First-principles data

Zn7P10 [Fdd2], at 300 K
functional: DFT-r2SCAN
median free path (heat carriers): 68 nm
median speed (heat carriers): 3.2 km/s
median lifetime (heat carriers): 15 ps

trigonal O2SeSm2 [P-3m1, trigonal], temp. 600 K
functional: DFT-r2SCAN
median free path (heat carriers): 21 nm
median speed (heat carriers): 2.4 km/s
median lifetime (heat carriers): 9.0 ps

rhombohedral KO8P2Sb [R-3, rhombohedral], temp. 300 K
functional: DFT-r2SCAN
median free path (heat carriers): 9.4 nm
median speed (heat carriers): 2.7 km/s
median lifetime (heat carriers): 3.5 ps

orthorhombic CdCu2S2Se2Si [Fmm2, orthorhombic], temp. 300 K
functional: DFT-r2SCAN
median free path (heat carriers): 110 nm
median speed (heat carriers): 2.1 km/s
median lifetime (heat carriers): 34 ps

BaNd2MnS5 [I4/mcm], at 300 K
functional: DFT-r2SCAN
median free path (heat carriers): 14 nm
median speed (heat carriers): 2.3 km/s
median lifetime (heat carriers): 5.8 ps

MgNb2O6 [Pbcn], at 600 K
functional: DFT-r2SCAN
median free path (heat carriers): 15 nm
median speed (heat carriers): 3.4 km/s
median lifetime (heat carriers): 4.2 ps

Mg8B5N10I [Imma], at 300 K
functional: DFT-r2SCAN
median free path (heat carriers): 35 nm
median speed (heat carriers): 2.5 km/s
median lifetime (heat carriers): 12 ps

tetragonal Se5SnSr4 [I4, tetragonal], temp. 300 K
functional: r2SCAN+rVV10
median free path (heat carriers): 21 nm
median speed (heat carriers): 1.9 km/s
median lifetime (heat carriers): 8.9 ps

orthorhombic Te5Zr [Cmcm, orthorhombic], temp. 600 K
functional: r2SCAN+rVV10
median free path (heat carriers): 8.7 nm
median speed (heat carriers): 1.6 km/s
median lifetime (heat carriers): 5.5 ps

AgCu2SbSe4 [I-42m], at 300 K
functional: DFT-r2SCAN
median free path (heat carriers): 30 nm
median speed (heat carriers): 1.6 km/s
median lifetime (heat carriers): 18 ps

rhombohedral LiNbO3 [R3c, rhombohedral], temp. 300 K
functional: DFT-r2SCAN
median free path (heat carriers): 14 nm
median speed (heat carriers): 3.7 km/s
median lifetime (heat carriers): 3.4 ps

monoclinic ordered Mg0.5Cd0.5S [Cm, monoclinic], temp. 300 K
functional: DFT-r2SCAN
median free path (heat carriers): 130 nm
median speed (heat carriers): 2.4 km/s
median lifetime (heat carriers): 58 ps

trigonal Ge2La6MgS14 [P3, trigonal], temp. 600 K
functional: DFT-r2SCAN
median free path (heat carriers): 26 nm
median speed (heat carriers): 2.6 km/s
median lifetime (heat carriers): 8.2 ps

tetragonal As4Ga2SiZn [I-42m, tetragonal], temp. 600 K
functional: DFT-r2SCAN
median free path (heat carriers): 120 nm
median speed (heat carriers): 2.7 km/s
median lifetime (heat carriers): 38 ps

Fe2Co3Ge [P-3m1], at 300 K
functional: DFT-r2SCAN
median free path (heat carriers): 26 nm
median speed (heat carriers): 2.5 km/s
median lifetime (heat carriers): 11 ps

triclinic CuO10U3 [P-1, triclinic], temp. 600 K
functional: DFT-r2SCAN
median free path (heat carriers): 12 nm
median speed (heat carriers): 2.4 km/s
median lifetime (heat carriers): 4.5 ps

monoclinic Nb2Te3 [C2/m, monoclinic], temp. 300 K
functional: r2SCAN+rVV10
median free path (heat carriers): 23 nm
median speed (heat carriers): 1.9 km/s
median lifetime (heat carriers): 10 ps